With r²SCAN, we obtain for ZrRhP (space group #62) a formation energy from the elements of -1.4 eV/atom.
Calculations on Y8ZnIn3 (space group #186) with r²SCAN yield an occupation n_4d per Y atom of 2.1, an yttrium 4d band centre (filled states only, Fermi level at zero) of -1.45 eV, an occupation n_3d per Zn atom of 9.9, a zinc 3d band centre (filled states only, Fermi level at zero) of -7.19 eV, an occupation n_5s per In atom of 1.2 and an indium 5s band centre (filled states only, Fermi level at zero) of -5.80 eV.
With r²SCAN+rVV10 with HSE06 band edges, we obtain for the trigonal Sb2Te (0001)/B1 MgO (100) interface (remark: this method failed a lab check: a barrier's change between two metals on one substrate) an n-type SBH of 4.61 eV and a p-type SBH of 2.09 eV.
With HSE, we obtain for the (110) surface of Sc3Pt2In (space group P4/mmm) (9.3 Å film) a theoretical band-gap energy of 0.0 eV.
Calculations on CaHg2Se2S (space group #36) with r²SCAN+rVV10 yield a mean atomic volume of 30 Å³/atom.
Calculations on body-centered cubic Nb (110) deposited on hexagonal BN (0001) with r²SCAN+rVV10 yield a shortest nearest-neighbour distance across the interface of 2.31 Å and an interface dipole potential of 1.43 eV.
Calculations on InAlSe3 (space group #12) with r²SCAN+rVV10 yield a theoretical Eg (1L) of 1.66 eV and a theoretical lowest single-layer direct bandgap of 1.78 eV.
With HISS, we obtain for Ta8Co2AlGa (space group #89) (biaxially strained by -3% in the (001) plane) a theoretical band-gap energy of 0.0 eV.
Calculations on Ni13Co2 (space group #12) with r²SCAN yield a density of states within about 0.4 eV of the Fermi energy of 1.078 states/eV per atom, a spin polarisation of the electronic states near the Fermi level of -74.00 % and a largest local spin magnetic moment μ_spin of 2.040 μ_B.
Calculations on TlPF6 (space group #166) (biaxially strained by -0.8% in the (0001) plane) with HSE06+BSE yield a binding energy E_bind of the lowest momentum-direct exciton of 1.401 eV, an optical gap (lowest bright exciton) of 6.122 eV and an index of refraction n at a wavelength of 589 nm accounting for electron-hole attraction of 1.659.
With r²SCAN, we obtain for ScIn2Te2S2 (space group #8) a density of states within about 0.4 eV of the Fermi energy of 0.301 states/eV per atom, a highest Γ-point phonon frequency of the simulation cell of 265.6 cm^-1 and an energy relative to the composition-weighted average of Sc3Te2S2 and In3Te2S2 in their C2/m forms of 32.42 meV atom⁻¹.
Calculations on MgTiPd2Bi2 (space group #122) with r²SCAN yield a formation energy from the elements of -0.5 eV/atom.
Calculations on Be2SnGeP4 (space group I-4) with HSE06 with spin–orbit coupling yield a thermopower S (undoped, T = 900 K) of 104 uV/K.
With r²SCAN, we obtain for K3ZrNb2O9 (space group #164) a density of states within about 0.4 eV of the Fermi energy of 0.389 states/eV per atom.
With r²SCAN, we obtain for Y2Cu5Al5 (space group #47) a perceptual lightness L* of 78, a redness (a*) of 0.00, a CIE 1976 b* coordinate of -1 and a CIELAB chroma of 1.
With HSE, we obtain for TaSc2Ru3 (space group #123) (lattice fixed to that of TaTi2Ru3) a lowest optical phonon frequency at Γ (imaginary shown as negative) of 102.9 cm^-1.
Calculations on Pt (111) deposited on β-gallia-type Al2O3 (100) with r²SCAN+rVV10 with HSE06 band edges yield an n-type SBH of 3.80 eV.
With r²SCAN, we obtain for SrZn6Si2 (space group P4/mmm) a minimum zinc–silicon bond distance d_min of 2.51 Å, a first-neighbor distance r(Zn–Zn) of 2.71 Å and a minimum strontium–silicon bond distance d_min of 3.18 Å.
Calculations on Rb2Po5 (space group #12) with r²SCAN+rVV10 yield a theoretical Eg^SOC of 0.00 eV.
With r²SCAN, we obtain for Zr6RhSe2 (space group #189) a hyperbolic bandwidth of 0.00 eV and an interband ε2 averaged over 800–2500 nm of 46.
Calculations on C4H14N2O10S2V (space group #2) with HSE yield a maximum magnitude of the atomic-sphere moment μ(V) of 0.71 μ_B and a maximum magnitude of the atomic-sphere moment μ(O) of 0.12 μ_B.
Calculations on Sc4AsS3 (space group #65) with r²SCAN yield an occupation n_3d per Sc atom of 1.9, a scandium 3d band centre (filled states only, Fermi level at zero) of -3.57 eV, an occupation n_4s per As atom of 1.5, an arsenic 4s band centre (filled states only, Fermi level at zero) of -11.84 eV, an occupation n_4p per As atom of 4.1 and an arsenic 4p band centre (filled states only, Fermi level at zero) of -3.57 eV.
With DFT-LDA, we obtain for a 2D sheet of ordered NbS1.5Te0.5 (-0.8% uniaxial strain along the shortest lattice vector) a density of states within about 0.2 eV of the Fermi energy of 0.790 states/eV per atom, a total energy per atom referenced to zero strain of 0.339 meV atom⁻¹ and a uniaxial stress (tension positive) of -0.551 N/m.
With r²SCAN+rVV10, we obtain for RbHgIrCl6 (space group #149) an electron band mass of 1.30 m₀.
With PET-OMAD-S (machine-learned potential), we obtain for Cs2LiAlCl6 (space group #225) a lowest optical phonon frequency at Γ (imaginary shown as negative) of 59.10 cm^-1.
With MACE-MPA-0 (machine-learned potential), we obtain for Mn3Co4Al (space group #65) (biaxially strained by +2.25% in the (001) plane) a mean atomic volume of 12 Å³/atom.
Calculations on Te40As28Se24Ge8 glass with r²SCAN+rVV10 (remark: a learned potential made the glass; its conductivities tend to be high) yield a Cahill-Pohl lower limit to the thermal conductivity at 300 K of 0.25 W/m·K, a high-temperature limit of the Cahill-Pohl minimum thermal conductivity of 0.25 W/m·K, a longitudinal elastic wave speed of 2.18 km s⁻¹ and a shear wave speed of 1.18 km s⁻¹.
With r²SCAN+rVV10 and r²SCAN, we obtain for BaYAgSe2S (space group #63) a ν of the strongest IR band of 138 cm^-1, an intensity of the strongest infrared line of 416 km/mol, a total intensity of the IR-active modes of 1675 km/mol and an ωLO,max of 279 cm^-1.
Calculations on hydrogen in an interstitial site at the 4H-SiC(0001)/Ti3SiC2(0001) interface (at a coverage of 3.05 × 10¹⁴ atoms cm⁻²) with r²SCAN (remark: a nearly equal site gives another shift; the cell has a built-in field; an idealized interface; this method failed its lab check on Si and Ge) yield a Schottky barrier height for electrons, φBn of 0.78 eV and a Schottky barrier height to p-type material, φBp of 1.82 eV.
With r²SCAN, we obtain for the (110) surface plane of Zr3Si (space group #86) (terminated by 2 Zr, with ZrSi beneath) a WF of 3.3 eV.
Calculations on Cu(IO3)2·2H2O (space group #14) with r²SCAN+rVV10 yield a convex hull distance ΔE_hull of 0.0 meV atom⁻¹, a cohesive energy of the solid of 3.32 eV/atom, a theoretical density of 4.42 g cm⁻³ and a formation energy with SOC of -0.696 eV/atom.
Calculations on fluorite CdF2 with GGA-PBEsol yield a lowest optical phonon frequency at Γ (imaginary shown as negative) of 218.0 cm^-1.